Simulation summary

ZrSeS [P2/m] by r²SCAN+rVV10 -> D_calc 4.69 g/cm^3, E_hull (compound itself excluded from the hull) 46 meV per atom, E_coh 5.56 eV/atom
CoB2O4 [Pc] by r²SCAN+U -> D_calc 4.06 g/cm^3
HgAgTlTe₂ [Pnma] by r²SCAN+rVV10 -> D_calc 8.60 g/cm^3, E_hull (compound itself excluded from the hull) 10 meV per atom, E_coh 2.46 eV/atom
Be₃CuCo₂ [P4/mmm], spin polarisation off by r2SCAN meta-GGA -> D_calc 6.54 g/cm^3, E_coh 4.32 eV/atom, DOS(E_F) 0.31 per eV per atom
Al₂Fe₂Sr₄O₁₁ [Cmmm] by r²SCAN+U -> D_calc 5.25 g/cm^3, E_hull (compound itself excluded from the hull) 45 meV per atom
Al₂GaPt₂ [P3̄m1] by r2SCAN meta-GGA -> D_calc 10.60 g/cm^3, E_hull (compound itself excluded from the hull) 14 meV per atom, DOS(E_F) 0.16 per eV per atom
RuIr [R-3m] by r2SCAN meta-GGA -> D_calc 17.58 g/cm^3, E_hull (compound itself excluded from the hull) 40 meV per atom, E_coh 6.72 eV/atom, DOS(E_F) 0.81 per eV per atom